{"compound": "PtGeSe", "space_group": "Pca21, No. 29", "method": "PET-MAD-S 1.6 (machine-learned potential)", "unit cell volume [Å³]": 223.7, "number of atoms in the cell": 12}
{"compound": "LaPdNiZn", "space_group": "R3m", "method": "HSE06", "unit cell volume (hexagonal axes, 12 atoms) [Å³]": 233.5}
{"compound": "BaCdAs", "space_group": "Cmcm, No. 63", "method": "r²SCAN", "unit cell volume [Å³]": 398.8, "number of atoms in the cell": 12}
{"compound": "Fe2WAl", "space_group": "Fm-3m, No. 225", "method": "PBEsol", "unit cell volume [Å³]": 195.5, "number of formula units Z": 4}
{"compound": "ZnFeTi(PO4)3", "space_group": "R3c", "method": "r2SCAN+U", "unit cell volume (hexagonal axes) [Å³]": 1300, "number of formula units Z": 6}
{"compound": "MgSeO", "space_group": "P213", "method": "PET-OMAD-S (machine-learned potential)", "unit cell volume [Å³]": 176.6, "number of formula units Z": 4, "volume per atom [Å³]": 14.72}
{"compound": "HfZrCoCu", "space_group": "Amm2, No. 38", "method": "r²SCAN", "unit cell volume [Å³]": 133.4, "number of formula units Z": 2, "volume per atom [Å³]": 16.68}
{"compound": "ZnSnO2", "space_group": "P4mm", "method": "PBE+D3(BJ)", "unit cell volume (Z = 1) [Å³]": 67.08}
{"compound": "HgIn2SnP4", "space_group": "P-42m, No. 111", "method": "r2SCAN+rVV10", "unit cell volume [Å³]": 202.2, "number of formula units Z": 1, "volume per atom [Å³]": 25.27}
{"compound": "NbPtS3Se", "space_group": "Pm", "method": "BEEF-vdW", "unit cell volume [Å³]": 129.0, "number of atoms in the cell": 6}
{"compound": "LaScZn2", "space_group": "P4/mmm", "method": "BEEF-vdW", "unit cell volume (4 atoms) [Å³]": 90.96, "volume per atom [Å³]": 22.74}
{"compound": "Ti3Ir3Ge2Si", "space_group": "P3, No. 143", "method": "r²SCAN", "unit cell volume (9 atoms) [Å³]": 135.3}
{"compound": "KMnP", "space_group": "P4/nmm, No. 129", "method": "PBEsol", "unit cell volume (6 atoms) [Å³]": 155.3, "volume per atom [Å³]": 25.88}
{"compound": "Rb2Sc2F4BrCl3", "space_group": "I4mm", "method": "HSE06", "unit cell volume [Å³]": 575.7, "number of formula units Z": 2}
{"compound": "orthorhombic barium chloride", "space_group": "Pnma, No. 62", "method": "PET-OMAD-S (machine-learned potential)", "unit cell volume (Z = 4) [Å³]": 340.8, "volume per atom [Å³]": 28.40}
{"compound": "Sc2ZnGa", "space_group": "Amm2", "method": "r²SCAN", "unit cell volume (Z = 2) [Å³]": 154.2, "volume per atom [Å³]": 19.28}